Computed values

We ran PBEsol on niobium arsenide in P4/nmm and found that its mass density is 8.289 g/cm^3, its avg. NN distance rNN is 2.620 Å, its lattice constant a is 3.408 Å, its lattice parameter c is 5.790 Å and its average Nb-site bond length (6 nearest neighbors) is 2.712 Å. When NbAs (tetragonal, I41md) is measured, the density is 7.93 g/cm³.